{"formula": "(10-14) Ta2Cr2C3 surface", "sg": "R-3m, No. 166", "case": "treated as non-magnetic", "xc": "PBEsol", "electron work function [eV]": 3.58}
{"formula": "LiMoOsGa", "sg": "F-43m, No. 216", "case": "constrained to the LiMoOsAl lattice", "xc": "r2SCAN+SOC", "N(E) within ~0.2 eV of EF [states/eV per atom]": 0.105}
{"formula": "(100) Ag3AsS4 surface", "sg": "P-43n, No. 218", "case": "outermost layer a half layer of Ag, subsurface 2 S, from the bulk band edges", "xc": "r2SCAN", "surface electron affinity χ [eV]": 4.78}
{"formula": "ordered Cd0.5Zn0.5Te0.25Se0.75", "sg": "C2, No. 5", "case": "holes in the valence band", "xc": "HSE06 + SOC", "thermoelectric power (TEP) at room temperature with doping of 1e+18 per cubic centimetre [μV/K]": 457, "thermoelectric power (TEP) at room temperature with doping of 1e+19 per cubic centimetre [μV/K]": 271, "thermoelectric power (TEP) at room temperature with doping of 1e+20 per cubic centimetre [μV/K]": 123, "thermoelectric power (TEP) at room temperature with doping of 1e+21 per cubic centimetre [μV/K]": 39}
{"formula": "LaYRu4P4", "sg": "P4/mmm, No. 123", "xc": "r2SCAN", "real part of the dielectric constant at a wavelength of 633 nm": 7.0, "Im(ε) at 633 nm": 12}
{"formula": "In2F3", "sg": "C2/m, No. 12", "xc": "HSE06 with spin-orbit coupling where it matters, at 300 K", "m*_DOS,e (HSE06) [m₀]": 0.57}
{"formula": "CaNi2AsN", "sg": "Cmcm", "xc": "r2SCAN", "3d orbital population per Ni atom (occupied states)": 8.7, "barycentre of the filled part of the Ni 3d band referenced to the Fermi energy [eV]": -2.55, "4s orbital population per As atom (occupied states)": 1.7, "barycentre of the filled part of the As 4s band referenced to the Fermi energy [eV]": -12.33, "4p orbital population per As atom (occupied states)": 4.0, "barycentre of the filled part of the As 4p band referenced to the Fermi energy [eV]": -4.55}
{"formula": "Cu2SnO5", "sg": "Cmcm, No. 63", "xc": "r2SCAN+rVV10", "formation enthalpy [eV per atom]": -0.97}
{"formula": "BaLaGaSe4", "sg": "P21/m, No. 11", "xc": "r2SCAN + SOC", "magnitude of the valence-band spin splitting [meV]": 0.00, "spin-splitting coefficient αVB [eV Å]": 0.00, "spin-orbit-induced spin splitting in the conduction band [meV]": 0.00, "CB spin-splitting coefficient α [eV Å]": 0.00}
{"formula": "TaNiSi", "sg": "Pnma, No. 62", "xc": "r2SCAN", "electric field gradient Vzz at Ta [×10²¹ V/m²]": 9.94, "EFG asymmetry (Ta)": 0.47, "Ta quadrupolar coupling constant CQ (absolute value) [MHz]": 762, "position of the highest-frequency peak in the tantalum NQR spectrum [MHz]": 159, "electric field gradient Vzz at Ni [×10²¹ V/m²]": 2.00, "EFG asymmetry (Ni)": 0.21}
{"formula": "LaFe2Ga2B", "sg": "P4/mmm", "xc": "r2SCAN", "shear modulus of elasticity [GPa]": 74.3, "modulus of elasticity in tension [GPa]": 180, "ν": 0.21, "mass per unit volume [g/cc]": 7.03, "bulk modulus [GPa]": 105, "universal anisotropy": 0.11}
{"formula": "(100) PtAu surface", "sg": "Cmmm, No. 65", "case": "8.3 Å thick layer", "xc": "WC", "remark": "doubtful: it includes the strain energy of another functional's geometry", "surface energy per unit area [J/m2]": 2.09}
{"formula": "Ba4PdCu", "sg": "P2/m, No. 10", "xc": "r2SCAN+rVV10", "normalized volume derivative of the magnetic moment, (V/M)(dM/dV)": -1.02, "bulk modulus [GPa]": 12.0}
{"formula": "CuTe(001) on top of Ni3Se2(01-12)", "xc": "r2SCAN+rVV10", "work of interfacial separation [J/m2]": 0.240, "shortest film–substrate distance [angstrom]": 3.49, "contact potential difference [eV]": -0.234}
{"formula": "Rb4As2Se5", "sg": "Cm", "xc": "r2SCAN+rVV10", "ΔE_hull [meV atom⁻¹]": 32, "cohesive energy Ec [eV per atom]": 3.00, "mass per unit volume [g/cc]": 3.67}
{"formula": "Pr2O2Se(0001)/hexagonal MoTe2(0001) junction", "xc": "r2SCAN+rVV10 with HSE06 band edges", "remark": "4f levels left out", "VBO (film − the substrate) [eV]": 0.223, "CBO (film − the substrate) [eV]": 2.02}
{"formula": "Li14MnCuO9", "sg": "P3, No. 143", "case": "under biaxial strain of +3% in the (0001) plane, other dimensions fixed", "xc": "r2SCAN", "remark": "doubtful: the cells may be in different spin or electronic states, so their differences needn't come from the stated change", "min. Li–1NN distance [angstrom]": 1.923}
{"formula": "Cs2AuPS4", "sg": "Pbcm, No. 57", "xc": "r2SCAN+rVV10", "shear modulus of elasticity [GPa]": 6.7, "modulus of elasticity in tension [GPa]": 17.9, "ν": 0.34, "mass per unit volume [g/cc]": 4.27, "bulk modulus [GPa]": 17.8, "universal anisotropy": 4.6}
{"formula": "Mg3Nb6O11(11-20)/HfSe3(001) junction", "xc": "r2SCAN+rVV10 with HSE06 band edges", "VBO (film − the substrate) [eV]": -0.0785, "CBO (film − the substrate) [eV]": 0.276}
{"formula": "Mn4RhPd3", "sg": "Pmmm, No. 47", "xc": "r2SCAN", "worst-axis ρ0λ [×10⁻¹⁶ Ω m²]": 25.1}
{"formula": "RbCdAuS2", "sg": "P2/c, No. 13", "xc": "r2SCAN+rVV10 shifted to the HSE06 gap", "static index of refraction (electronic only)": 2.23, "high-frequency dielectric constant": 4.98, "refractive index n (λ = 589 nm)": 2.34, "static electronic birefringence": 0.040, "birefringence at a wavelength of 589 nm": 0.039, "Abbe no.": 15}
{"formula": "Ti4ZnBi2", "sg": "I4/mcm, No. 140", "xc": "r2SCAN", "magnon bandwidth W [meV]": 367}
{"formula": "SiAs", "sg": "P63/mmc, No. 194", "case": "H in an interstitial position (H_i)", "xc": "r2SCAN+rVV10, against HSE06's band edges", "defect donor level below the conduction band edge [eV]": 0.58, "EA − EV [eV]": 0.37, "depth ΔE of the deepest defect level from the closer of Ec and Ev [eV]": 0.37, "E_f(H_i⁺, EF = E_VBM) [eV]": 1.31}
{"formula": "Ir3PtGa4", "sg": "P4/mmm", "xc": "r2SCAN", "abs. cross section per particle volume (small sphere in water, 400–700 nm) [μm²/μm³]": 18, "abs. cross section per particle volume (small sphere in water, 700–1350 nm) [μm²/μm³]": 6.2}